Simulation summary

ScCo2B2 (space group I4/mmm) / DFT (r2SCAN) / unit cell volume: 101.0 Å³ / number of atoms in the cell: 10
MgV4GaC2 (space group P-6m2) / DFT (r2SCAN) / volume of the unit cell (Z = 1): 99.84 Å³
La2SbO2 (space group I4/mmm) / r²SCAN+rVV10 / cell volume: 227.6 Å³ / number of atoms in the cell: 10
hexagonal InAl2N3 (space group P63mc) / r²SCAN+rVV10 / unit-cell volume (Z = 2): 143.9 Å³ / volume per atom: 11.99 Å³
BaPt2Li4 (space group I4/mmm) / DFT (r2SCAN) / cell volume (Z = 2): 245.6 Å³
cubic SrSnO3 (space group Pm-3m) / DFT (PBEsol) / unit-cell volume (5 atoms): 66.69 Å³ / volume per atom: 13.34 Å³
Li4CaCdGe2 (space group R-3m) / DFT (PBE) / unit cell volume (hexagonal axes, 24 atoms): 433.6 Å³
orthorhombic Ag2Te (space group Cmce) / DFT (PBEsol) / conventional cell volume (12 atoms): 272.2 Å³ / volume per atom: 22.68 Å³